Simulation summary

| Crystal | Symmetry | Method | Remark | net magnetisation [μB per formula unit] |
|---|---|---|---|---|
| Lu2Ir3Ge | P63/mmc, #194 | DFT-r2SCAN | - | 0.00 |
| MnRuGa2 | P4/mmm | DFT-r2SCAN | - | 0.00 |
| rock-salt niobium carbide | - | BEEF-vdW | - | 0.00 |
| RbAgNiF5 | Imma, #74 | DFT-r2SCAN | another spin order may be lower | 1.00 |
| NiPdCu2 | P4/mmm | DFT-PBEsol | - | 0.00 |
| copper iron selenide (CuFeSe2) | P-4m2, #115 | rVV10 | not the ground state | 3.46 |
| Zr6Ir7Al16 | Fm-3m | DFT-r2SCAN | - | 0.00 |
| Ta2Ti2CN3 | P3m1 | SCAN | another spin order may be lower | 1.63 |
| CsThS2 | R-3m, #166 | DFT-PBEsol | - | 0.00 |
| Zn4Sb2S7 | Cm, #8 | r2SCAN+rVV10 | - | 0.00 |
| Ni2Pt7 | Fmmm, #69 | DFT (LDA) | another spin order may be lower | 2.31 |
| FeSi2 | P4/mmm | r2SCAN+rVV10 | - | 0.15 |
| NaGeVO5 | C2/c, #15 | DFT-r2SCAN | - | 0.00 |
| B20 manganese monosilicide | - | BLYP | - | 0.94 |
| K3Ca2La3S8 | R-3m, #166 | DFT-r2SCAN | - | 0.00 |
| K2ReBr4Cl2 | C2/m | r2SCAN+rVV10 | - | 0.00 |
| HfCo4Si2 | P42/mnm, #136 | DFT-r2SCAN | - | 5.42 |
| FeSb2O6 | P42/mnm | DFT-HSE06 | - | 4.03 |
| MgMnO4 | C2221, #20 | r2SCAN+U | - | 1.00 |
| Ba2AuAlSi2 | P-6m2, #187 | DFT-r2SCAN | - | 0.00 |
| Sc6VO12 | R-3 | DFT-r2SCAN | - | 0.99 |
| cesium hexafluoroosmate(V) (CsOsF6) | R-3m, #166 | TPSS | other calculations of this phase find no net moment | 3.00 |
| CsFeS2 | Immm, #71 | DFT-r2SCAN | - | 0.00 |
| Nb6PtAs | Pm-3 | r2SCAN+rVV10 | the magnetic order is undecided | 1.46 |
| MnRhCoAl | P-43m | TM | another spin order may be lower | 4.30 |
| ThB2C | R-3m | DFT-r2SCAN | - | 0.00 |
| K6NiO4 | P63mc, #186 | PBE+U | another spin order may be lower | 2.00 |
| gallaborane (GaH2(BH4)) | Cmcm, #63 | r2SCAN+D4 | - | 0.00 |
| Cu3BiO4 | P63/mmc | r2SCAN+D3(BJ) | doubtful; another spin order may be lower | 1.66 |
| ZnBeO2 | P-4m2 | DFT-r2SCAN | - | 0.00 |
| HfVSi | P4/nmm | DFT-r2SCAN | - | 0.00 |
| Ta2MoO6 | P-31m, #162 | r2SCAN+U | - | 0.00 |